First-principles data

- iridarsenite (IrAs₂): GW (G0W0 from HSE06) theoretical Eg 1.37 eV; vs observed: optical gap = 1.0 eV (300 K, direct, approximate)
- monoclinic ordered Rb₀.₅Na₁.₅CuP (space group Pm): HSE06 theoretical Eg 1.20 eV
- CoRhAs2P2 (space group Pc): HSE06 theoretical Eg 0.88 eV
- monoclinic Ga₂₄Zn₂₄PO₂₄N₂₃ (space group Cm): HSE06 theoretical Eg 1.41 eV